Calculated properties

## tetragonal ScUO4 (space group P4/mmm, No. 123)
r2SCAN results
volume of the unit cell: 69.90 Å³
number of formula units Z: 1

## orthorhombic CoCrAs2 (space group Pmn21, No. 31)
SevenNet-0 (machine-learned potential) results
unit cell volume: 116.3 Å³
number of formula units Z: 2
volume per atom: 14.53 Å³

## tetragonal Hf5W4 (space group I4/mmm, No. 139)
PBEsol results
unit cell volume: 332.4 Å³
number of atoms in the cell: 18

## trigonal K3YNb2O8 (space group P-3m1, No. 164)
PBEsol results
unit cell volume (14 atoms): 243.2 Å³